First-principles data

[r2SCAN meta-GGA] Sc8In7RhF48 (scandium indium rhodium fluoride) (No. 148): volume of the conventional unit cell (hexagonal axes) = 2868 Å³, number of atoms in the cell = 192
[PET-OMAD-S (machine-learned potential)] Hf-Li-Ga compound HfLiGa (No. 187): volume of the unit cell = 49.33 Å³, number of atoms in the cell = 3
[r2SCAN0] NaLiCl2 (I41/amd): cell volume V = 310.4 Å³, number of formula units Z = 4
[DFT (PBEsol)] TiNi2Si3 (titanium nickel silicide) (No. 139): volume of the unit cell (Z = 4) = 316.6 Å³, volume per atom = 13.19 Å³
[r2SCAN meta-GGA] TiAs2-type hafnium diantimonide: cell volume V (Z = 8) = 583.2 Å³, volume per atom = 24.30 Å³
[MACE-MPA-0 (machine-learned potential)] Y2Zr2Ir4AlGa (No. 21): volume of the unit cell = 398.0 Å³, number of formula units Z = 2, volume per atom = 19.90 Å³
[DFT (PBEsol)] Ti2ZrSnO8 (titanium zirconium tin oxide) (No. 82): unit cell volume = 255.6 Å³, number of atoms in the cell = 24
[r2SCAN meta-GGA] LiAlTe2 (I-42d): unit cell volume (16 atoms) = 483.7 Å³, volume per atom = 30.23 Å³